Computed values

orthorhombic K₂SI₃Br₃ in Fmm2, #42, +2.4% biaxial strain in the (001) plane
functional: HSE06
me*: 0.32 m_0

orthorhombic UO₂Cl₂ (uranyl chloride) in Pnma, #62
functional: r2SCAN
distance to the convex hull: 0.0 meV atom⁻¹
cohesive energy: 5.37 eV atom⁻¹
density ρ: 5.25 g/cm3
formation energy per atom including spin-orbit coupling: -2.640 eV atom⁻¹
measured: density = 5.43 g/cm³, formation enthalpy = -302.9 kcal/mol, or -2.627 eV/atom (298 K)

Ba3SrMn2O6 in C2
functional: PBEsol
ΔHf: -2.36 eV atom⁻¹

cubic MgCr₂Se₄ in Fd3̄m, #227
functional: r2SCAN and HSE06
strongest IR peak position: 288 cm^-1
IIR of the strongest band: 616 km/mol
summed IR intensity ΣI_IR: 1591 km/mol
maximum polar-mode LO frequency ωLO: 316 cm^-1

rhombohedral Zn₂SnGeO₆ in R3, #146
functional: HLE16
ε∞ (isotropic average): 3.633
direction-averaged n(0): 1.906

monoclinic Mn₂Co₂Al₇ in C2/m, #12
functional: r2SCAN
mean atomic volume: 13.6 A^3/atom

trigonal SrPdPt₂Si₂ in P3̄m1, #164
functional: r2SCAN
ΔHf: -0.90 eV atom⁻¹

rhombohedral Y₈CSe₄S₃ in R3̄m, #166
functional: r2SCAN
C11: 164 GPa
C12: 44.2 GPa
C13: 61.1 GPa
C33: 149 GPa
C44: 71.2 GPa
C14: -22.5 GPa

rhombohedral Ba₃Sc₄O₉ in R3̄, #148
functional: r2SCAN
a-axis thermal pressure coefficient at room temperature: 4.1 MPa/K
b-axis thermal pressure coefficient at room temperature: 4.1 MPa/K
thermal pressure coefficient along the c axis at room temperature: 3.9 MPa/K

Re(0001) on Ca-ended CaZrO3(010) (orthorhombic perovskite structure)
functional: r2SCAN+rVV10 with HSE06 band edges
Schottky barrier to the conduction band: 1.73 eV

1T-vanadium disulfide
functional: r2SCAN+rVV10
reflectance at 450 nm: 32 %
reflectance at 550 nm: 44 %
reflectance at 633 nm: 42 %
reflectance at 650 nm: 42 %

Rb6MoP4 in P63mc
functional: r2SCAN + SOC
valence-band spin-splitting energy: 0.00 meV
conduction-band spin splitting Δc: 0.00 meV

rhombohedral SrLa₂Zn₉ in R3̄m, #166
functional: r2SCAN
L*: 84
CIE 1976 a* coordinate: -1
b* value: 0.00
C* value in CIELAB color space: 1

PdGe in P63/mmc
functional: r2SCAN
unscreened Drude plasma frequency ħω_p: 7.15 eV
minimum unscreened ħω_p over polarizations: 6.74 eV
ħω of the lowest plasmon: 16.66 eV
−ε′/ε″ (633 nm): 0.65
αs (opaque sample): 31 %

rhombohedral SiI₃ (hexaiododisilane) in R3̄, #148
functional: evGW0@r2SCAN
calculated lowest direct bandgap: 5.471 eV

orthorhombic RbBrO₄ (rubidium perbromate) in Pnma, #62
functional: r2SCAN
Fröhlich α (electrons): 6.60
effective longitudinal optical phonon frequency: 20 meV

monoclinic AlTaO₄ (aluminum tantalate) in C2/m, #12
functional: r2SCAN
static dielectric constant: 11.1

MgHfZn11 in C2/m
functional: r2SCAN
Hf 5d electron count per atom (filled states): 4.0
occupied Hf 5d band center relative to the Fermi level: -2.02 eV
Zn 3d electron count per atom (filled states): 10
occupied Zn 3d band center relative to the Fermi level: -7.95 eV

monoclinic Y₂Cu₂Te₃S in Cm, #8
functional: PBEsol
speed of sound (shear waves, polycrystal): 2.256 km s⁻¹
ΘD (elastic): 257.6 K

monoclinic NiSO₄ (nickel sulfate) in P2₁/m, #11
functional: r2SCAN+U+rVV10
phonon free energy Fph(50 K): 92 meV atom⁻¹
phonon free energy Fph(100 K): 91 meV atom⁻¹
phonon free energy Fph(200 K): 83 meV atom⁻¹
phonon free energy Fph(298 K): 70 meV atom⁻¹
phonon free energy Fph(600 K): -4 meV atom⁻¹
phonon free energy Fph(1000 K): -152 meV atom⁻¹

rhombohedral InGaTe₂ in R3m, #160, temperature: 300
functional: r2SCAN+rVV10
κL along the highest-κ direction at room temperature (r2SCAN, BTE): 10.48 W m-1 K-1
average lattice thermal conductivity κL at room temperature without isotope scattering (Boltzmann transport equation, r2SCAN): 7.56 W m-1 K-1
proportion of heat-carrying phonon scattering due to four-phonon interactions in an r2SCAN BTE calculation at room temperature: 14.7 %
MFP below which phonons contribute 50% of κ_lat at room temperature (r²SCAN, BTE): 86.0 nm
κL along a at room temperature (BTE, r2SCAN): 10.48 W m-1 K-1
κL along b at room temperature (r2SCAN, phonon BTE): 10.48 W m-1 K-1

cubic Na₂LiFeH₆ in Fm3̄m, #225
functional: PET-OMat-S (machine-learned potential)
min. optical phonon freq. at Γ (imag. as negative): 155.8 cm^-1

Cs2HfSBr4 in P4/mmm
functional: r2SCAN+rVV10
mean atomic volume: 36.5 A^3/atom

monoclinic Tl₂Pb₂OsO₆ in C2/m, #12
functional: r2SCAN
calculated band gap Eg of the nonmetallic spin channel: 1.20 eV

CuBe2GaTe4 in I-42m
functional: r2SCAN
κL along the highest-κ direction at room temperature (r2SCAN, BTE): 20.95 W m-1 K-1

orthorhombic La₄O₄Se₃ (110) covered by cubic LaTe (100)
functional: r2SCAN+rVV10
remark: this method failed a lab check: work of separation
interface separation energy: 1.60 J/m²

tetragonal KScO₂ in I4̄2d, #122
functional: r2SCAN
ΔHf: -2.92 eV atom⁻¹

tetragonal Mg₂SnSiAs₄ in I4̄, #82, point defect Si_{Sn}, in the growth that favours it most
functional: r2SCAN+rVV10 with HSE06 band edges
formation energy (EF = Eg/2): 0.14 eV

monoclinic Zr₂V₂Si₃ in C2/m, #12
functional: r2SCAN
ΔHf: -0.54 eV atom⁻¹

rhombohedral Ga₃AlN₄ in R3m, #160
functional: r2SCAN+D3(BJ)
ΔHf: -0.93 eV atom⁻¹

tetragonal Ti₄N₃ in I4/mmm, #139
functional: PBEsol
min. optical phonon freq. at Γ (imag. as negative): 232.4 cm^-1
phonon-limited basal-plane resistivity at room temperature: 28.40 micro-ohm cm
phonon-limited resistivity along the c axis at room temperature: 38.58 micro-ohm cm
e-ph coupling constant: 0.442
electronic MFP λe (T = 300 K): 4.785 nm

orthorhombic PtTiCuAl₃ in Pmm2, #25
functional: HISS
calculated band gap Eg: 0.00 eV